| Compound | Symmetry | Case | Method | Remark | Result |
|---|---|---|---|---|---|
| CaPtGa6 | P4/mmm | +1% biaxial strain in the (001) plane | PET-OMAD-S (machine-learned potential) | - | strain energy 0.650 meV atom⁻¹; direction-averaged in-plane stress σip (positive for tension) 0.564 GPa |
| Ca3LaZn8 | R3m, #160 | - | r2SCAN | - | reflectance at 450 nm 66 %; reflectance at 550 nm 68 %; reflectance at 633 nm 76 %; reflectance at 650 nm 77 % |
| K3AuSe13 | P2/c | - | r2SCAN+rVV10 | - | electron density-of-states effective mass 1.1 m_0; Nc at 300 K 2.9e+19 cm^-3; energy of the next conduction band above the lowest one 0.26 eV; hole effective mass 2.2 m_0; m*_DOS,h 2.4 m_0; valence band effective density of states Nv at 300 K 9.5e+19 cm^-3 |
| CrVO3 | R3c, #161 | - | r2SCAN+U shifted to the HSE06 gap | - | ordinary refractive index at 589 nm 2.41; refractive index along the c axis at 589 nm 2.42 |
| C15H26O3S | P1 | at 1 GPa | rVV10 | doubtful: the cell may not be fully relaxed | unit cell dimension a 5.002 angstrom; cell parameter along the b axis 6.194 angstrom; c-axis length 12.13 angstrom; ρ 1.387 g/cm³; volume strain εV -5.669 % |
| layered perovskite NaYTiO4 | Pbcm, #57 | (100)-oriented surface, Na termination above O, from the bulk band edges | r2SCAN | - | E_vac − E_VBM 5.05 eV |
| Gd3ScO6 | Cmc21, #36 | - | r2SCAN | - | phonon free energy Fph(50 K) 57 meV atom⁻¹; phonon free energy Fph(100 K) 55 meV atom⁻¹; phonon free energy Fph(200 K) 44 meV atom⁻¹; phonon free energy Fph(298 K) 25 meV atom⁻¹; phonon free energy Fph(600 K) -72 meV atom⁻¹; phonon free energy Fph(1000 K) -256 meV atom⁻¹ |
| BaSrBiBr | R-3m, #166 | - | r2SCAN+D4 | - | average ε∞ 5.495; n_avg (long-wavelength limit, mean over directions) 2.344; extraordinary minus ordinary refractive index -0.144 |
| Cs2NbIBr5 | I4mm | - | r2SCAN+rVV10 | - | electron effective mass m* 2.10 m_0 |
| Rb2TlBi | P21/m, #11 | at 300 K | r2SCAN+rVV10 | - | phonon thermal conductivity in the a direction inside one 100 nm grain 0.33 W m-1 K-1; intragrain lattice thermal conductivity along b for a grain size of 100 nm 0.68 W m-1 K-1; lattice thermal conductivity along the c axis within a single 100 nm grain 0.32 W m-1 K-1 |
| Fe2GaO2(BO3) | Pbam | - | r2SCAN+U | - | closest B–O contact distance 1.37 angstrom; closest Fe–O contact distance 1.97 angstrom; closest Ga–O contact distance 1.98 angstrom |
| ZnPtAsO6 | P-31c | (10-12) surface, ending in 2 O over O | r2SCAN | - | mean in-plane tensile surface stress 1.7 N/m |
| Na5V3Cl12 | P-62m, #189 | - | HSE06 | - | magnitude of the largest V magnetic moment within atomic spheres 2.27 μB |
| ordered HgSn0.5Si0.5P2 | I-4, #82 | at 600 K | r2SCAN | - | κph ∥ a 0.90 W m-1 K-1; phonon thermal conductivity along b 0.90 W m-1 K-1; lattice thermal conductivity along [001] 0.82 W m-1 K-1 |
| amorphous Al25O62.5Ti12.5 | - | - | r2SCAN+rVV10 | a learned potential made the glass | phonon heat capacity Cv(500 K) in the harmonic approximation 0.929 J/(g K); phonon heat capacity Cv(600 K) in the harmonic approximation 0.975 J/(g K) |
| LiCd2GaS4 | I-42m | - | AM05 | - | harmonic mean of the directional hole effective masses 0.488 m_0 |
| RbNa2HoI6 | C2, #5 | - | HSE06 | 4f levels left out | calculated Eg (direct) 4.65 eV |
| ZrFe5 | P6/mmm | - | r2SCAN | - | density of states at the Fermi level 0.51 per eV per atom |
| AuNi2In | I-4m2 | - | r2SCAN | - | lowest optical-branch frequency at the BZ center (negative for an imaginary mode) 118.7 1/cm; phonon-limited basal-plane resistivity at 300 K 10.56 micro-ohm cm; c-axis ρe-ph at 300 K 6.046 micro-ohm cm; electron-phonon coupling strength λ 0.183; mean free path of electrons at 300 K 12.49 nm |
| LaYMgGa | F-43m, #216 | - | r2SCAN | - | unscreened free-carrier plasma energy ħω_p 2.75 eV; lowest plasmon energy ħω_pl 12.16 eV; solar-weighted absorptance of an optically thick sample 43 %; fraction of daylight transmitted by a 10-nm-thick film 17 %; interband ε2 averaged over 800–2500 nm 29 |
| PdPtZnGa | F-43m, #216 | - | r2SCAN | - | volume-normalized absorption cross section of a small nanosphere in water (400–700 nm) 34 μm²/μm³; volume-normalized absorption cross section of a small nanosphere in water (700–1350 nm) 2.4 μm²/μm³ |
| SrAg2SiSe4 | I222, #23 | holes in the valence band | HSE06 + SOC | - | thermopower S with 1e+18 carriers/cm³ at 300 K 358 μV K⁻¹; thermopower S with 1e+19 carriers/cm³ at 300 K 173 μV K⁻¹; thermopower S with 1e+20 carriers/cm³ at 300 K 50 μV K⁻¹ |
| Ti(IO3)4 | P-1, #2 | - | r2SCAN | - | static dielectric constant κ 28.9 |
| Sc6CoP2 | P-62m, #189 | - | r2SCAN | - | real part of the dielectric function at 633 nm 2.1; imaginary permittivity ε″ at 633 nm 16 |
| ordered Cs1.5K0.5CdPb | Pm, #6 | - | HSE06 | - | calculated Eg (direct) 0.63 eV; bandgap calculated with spin–orbit coupling (SOC) 0.43 eV; calculated min. direct gap (incl. SOC) 0.66 eV |
| CoP on ZnO(000-1) | - | - | r2SCAN with HSE06 band edges | this method failed its lab check | electron barrier height -0.12 eV; hole barrier height 2.62 eV |
| TiZnGa2 | P4/mmm | (101) surface | r2SCAN | - | surface energy σ 1.49 J m⁻² |
| Ag2WSe4 | I-42m, #121 | - | SCAN | doubtful: it includes the strain energy of another functional's geometry | E_form -0.22 eV atom⁻¹ |
| HfFe2Si2 | Pbcm, #57 | (100)-oriented surface, Si termination above Fe | r2SCAN | - | E_vac − EF 5.17 eV |
| IrCo5Ag2 | Amm2, #38 | +1% uniaxial strain along [001], other dimensions held | PBEsol+DMFT | - | largest long-lived d-shell local moment in the paramagnetic state 1.596 μB; max. instantaneous d moment 1.855 μB |
| SiTeS | P21/c, #14 | - | r2SCAN+rVV10 | - | closest Si–S contact distance 2.15 angstrom; closest Si–Te contact distance 2.50 angstrom |
| Ta2CrIr | P4/mmm, #123 | - | optB88-vdW | - | lowest optical-branch frequency at the BZ center (negative for an imaginary mode) 102.9 1/cm |